First-principles data

Task: estimate the r²SCAN and PBEsol+U result for SrCaFe2As2F2 (space group P4mm).
Answer: maximum longitudinal piezoelectric stress coefficient 0.17 C/m², maximum longitudinal piezoelectric strain coefficient 1.7 pC/N, maximum shear piezoelectric coefficient d 4.2 pC/N, absolute value of the hydrostatic piezoelectric modulus d_h 0.5 pC/N, longitudinal piezoelectric g constant maximised over direction 8.8 mV m/N and largest electromechanical coupling k_t² 0.1 %

Task: estimate the r2SCAN result for O3 S1 Zn4 (space group I-42m, #121).
Answer: maximum longitudinal piezoelectric stress coefficient 0.74 C/m², maximum longitudinal piezoelectric strain coefficient 6.1 pC/N, maximum shear piezoelectric coefficient d 10.7 pC/N, absolute value of the hydrostatic piezoelectric modulus d_h 0.0 pC/N, longitudinal piezoelectric g constant maximised over direction 65.3 mV m/N and largest electromechanical coupling k_t² 3.0 %

Task: estimate the r2SCAN result for Ga1 Na1 O4 Si1 (space group P63, #173).
Answer: maximum longitudinal piezoelectric stress coefficient 0.22 C/m², maximum longitudinal piezoelectric strain coefficient 2.8 pC/N, maximum shear piezoelectric coefficient d 6.3 pC/N, absolute value of the hydrostatic piezoelectric modulus d_h 1.7 pC/N, longitudinal piezoelectric g constant maximised over direction 46.5 mV m/N and largest electromechanical coupling k_t² 0.8 %

Q: What does r²SCAN+rVV10 and r²SCAN give for ordered Mg0.4Cd0.2Zn0.4Se (space group Imm2, #44)?
A: The maximum longitudinal piezoelectric stress coefficient is 0.21 C/m², the maximum longitudinal piezoelectric strain coefficient is 3.5 pC/N, the maximum shear piezoelectric coefficient d is 6.5 pC/N, the absolute value of the hydrostatic piezoelectric modulus d_h is 0.1 pC/N, the longitudinal piezoelectric g constant maximised over direction is 47.4 mV m/N and the largest electromechanical coupling k_t² is 0.6 %.

Task: estimate the r2SCAN result for ZnO (space group P63mc).
Answer: maximum longitudinal piezoelectric stress coefficient 1.12 C/m², maximum longitudinal piezoelectric strain coefficient 9.2 pC/N, maximum shear piezoelectric coefficient d 13.8 pC/N, absolute value of the hydrostatic piezoelectric modulus d_h 0.0 pC/N, longitudinal piezoelectric g constant maximised over direction 93.1 mV m/N and largest electromechanical coupling k_t² 6.2 %

Q: What does r2SCAN give for ordered Cd0.2Zn0.8Se (space group I-4m2, #119)?
A: The maximum longitudinal piezoelectric stress coefficient is 0.07 C/m², the maximum longitudinal piezoelectric strain coefficient is 1.0 pC/N, the maximum shear piezoelectric coefficient d is 2.1 pC/N, the absolute value of the hydrostatic piezoelectric modulus d_h is 0.0 pC/N, the longitudinal piezoelectric g constant maximised over direction is 11.1 mV m/N and the largest electromechanical coupling k_t² is 0.0 %.

Task: estimate the r2SCAN result for chalcopyrite silver aluminum disulfide.
Answer: maximum longitudinal piezoelectric stress coefficient 0.31 C/m², maximum longitudinal piezoelectric strain coefficient 6.2 pC/N, maximum shear piezoelectric coefficient d 13.5 pC/N, absolute value of the hydrostatic piezoelectric modulus d_h 0.0 pC/N, longitudinal piezoelectric g constant maximised over direction 87.2 mV m/N and largest electromechanical coupling k_t² 1.3 %

Task: estimate the r²SCAN+rVV10 and r²SCAN result for BN (space group P-6m2).
Answer: maximum longitudinal piezoelectric stress coefficient 0.35 C/m², maximum longitudinal piezoelectric strain coefficient 0.5 pC/N, maximum shear piezoelectric coefficient d 1.0 pC/N, absolute value of the hydrostatic piezoelectric modulus d_h 0.0 pC/N, longitudinal piezoelectric g constant maximised over direction 8.7 mV m/N and largest electromechanical coupling k_t² 0.2 %

Q: What does r2SCAN give for Ni1 Ru1 Sn2 Ta2 (space group I-42d, #122)?
A: The maximum longitudinal piezoelectric stress coefficient is 1.03 C/m², the maximum longitudinal piezoelectric strain coefficient is 6.4 pC/N, the maximum shear piezoelectric coefficient d is 11.2 pC/N, the absolute value of the hydrostatic piezoelectric modulus d_h is 0.0 pC/N, the longitudinal piezoelectric g constant maximised over direction is 23.1 mV m/N and the largest electromechanical coupling k_t² is 1.4 %.

Task: estimate the r2SCAN result for BaGeTeO6 (space group P-6c2).
Answer: maximum longitudinal piezoelectric stress coefficient 0.09 C/m², maximum longitudinal piezoelectric strain coefficient 0.8 pC/N, maximum shear piezoelectric coefficient d 1.5 pC/N, absolute value of the hydrostatic piezoelectric modulus d_h 0.0 pC/N, longitudinal piezoelectric g constant maximised over direction 8.9 mV m/N and largest electromechanical coupling k_t² 0.0 %

Task: estimate the r²SCAN+U and HSE06 result for nickel(II) niobate (NiNb2O6) (space group P321, #150).
Answer: maximum longitudinal piezoelectric stress coefficient 0.03 C/m², maximum longitudinal piezoelectric strain coefficient 0.1 pC/N, maximum shear piezoelectric coefficient d 8.6 pC/N, absolute value of the hydrostatic piezoelectric modulus d_h 0.0 pC/N, longitudinal piezoelectric g constant maximised over direction 0.5 mV m/N and largest electromechanical coupling k_t² 0.0 %

Task: estimate the r²SCAN+U and HSE06 result for ordered Sr1.5Ca0.5MnO4 (space group P4mm, #99).
Answer: maximum longitudinal piezoelectric stress coefficient 0.25 C/m², maximum longitudinal piezoelectric strain coefficient 1.5 pC/N, maximum shear piezoelectric coefficient d 4.1 pC/N, absolute value of the hydrostatic piezoelectric modulus d_h 0.8 pC/N, longitudinal piezoelectric g constant maximised over direction 7.9 mV m/N and largest electromechanical coupling k_t² 0.2 %

Q: What does r²SCAN+rVV10 and r²SCAN give for CdS (space group P63mc)?
A: The maximum longitudinal piezoelectric stress coefficient is 0.43 C/m², the maximum longitudinal piezoelectric strain coefficient is 9.0 pC/N, the maximum shear piezoelectric coefficient d is 14.9 pC/N, the absolute value of the hydrostatic piezoelectric modulus d_h is 0.1 pC/N, the longitudinal piezoelectric g constant maximised over direction is 106 mV m/N and the largest electromechanical coupling k_t² is 2.4 %.

Task: estimate the r²SCAN and HSE06 result for defect chalcopyrite manganese gallium sulfide.
Answer: maximum longitudinal piezoelectric stress coefficient 0.15 C/m², maximum longitudinal piezoelectric strain coefficient 2.3 pC/N, maximum shear piezoelectric coefficient d 7.0 pC/N, absolute value of the hydrostatic piezoelectric modulus d_h 0.0 pC/N, longitudinal piezoelectric g constant maximised over direction 32.1 mV m/N and largest electromechanical coupling k_t² 0.3 %

Q: What does r²SCAN+rVV10 and r²SCAN give for ordered Mg0.5Hg0.5Te (space group P-4m2, #115)?
A: The maximum longitudinal piezoelectric stress coefficient is 0.13 C/m², the maximum longitudinal piezoelectric strain coefficient is 3.5 pC/N, the maximum shear piezoelectric coefficient d is 8.4 pC/N, the absolute value of the hydrostatic piezoelectric modulus d_h is 0.0 pC/N, the longitudinal piezoelectric g constant maximised over direction is 29.7 mV m/N and the largest electromechanical coupling k_t² is 0.2 %.

Q: What does r2SCAN give for Nb2 Pt1 Ru1 Sn2 (space group I-42d, #122)?
A: The maximum longitudinal piezoelectric stress coefficient is 1.24 C/m², the maximum longitudinal piezoelectric strain coefficient is 8.5 pC/N, the maximum shear piezoelectric coefficient d is 16.3 pC/N, the absolute value of the hydrostatic piezoelectric modulus d_h is 0.0 pC/N, the longitudinal piezoelectric g constant maximised over direction is 27.8 mV m/N and the largest electromechanical coupling k_t² is 1.9 %.

Task: estimate the r²SCAN+U and HSE06 result for Al1 Mo1 O6 Sc2 (space group R3, #146).
Answer: maximum longitudinal piezoelectric stress coefficient 0.93 C/m², maximum longitudinal piezoelectric strain coefficient 4.6 pC/N, maximum shear piezoelectric coefficient d 5.6 pC/N, absolute value of the hydrostatic piezoelectric modulus d_h 2.4 pC/N, longitudinal piezoelectric g constant maximised over direction 34.5 mV m/N and largest electromechanical coupling k_t² 2.4 %

Q: What does r²SCAN+rVV10 and r²SCAN give for Au2 Ba1 S4 Sn1 (space group C2221, #20)?
A: The maximum longitudinal piezoelectric stress coefficient is 0.02 C/m², the maximum longitudinal piezoelectric strain coefficient is 0.6 pC/N, the maximum shear piezoelectric coefficient d is 4.5 pC/N, the absolute value of the hydrostatic piezoelectric modulus d_h is 0.0 pC/N, the longitudinal piezoelectric g constant maximised over direction is 5.8 mV m/N and the largest electromechanical coupling k_t² is 0.0 %.

Q: What does r²SCAN+rVV10 and r²SCAN give for ordered Hg0.5Cd0.5S (space group P-4m2, #115)?
A: The maximum longitudinal piezoelectric stress coefficient is 0.65 C/m², the maximum longitudinal piezoelectric strain coefficient is 14.8 pC/N, the maximum shear piezoelectric coefficient d is 28.2 pC/N, the absolute value of the hydrostatic piezoelectric modulus d_h is 0.0 pC/N, the longitudinal piezoelectric g constant maximised over direction is 101 mV m/N and the largest electromechanical coupling k_t² is 3.3 %.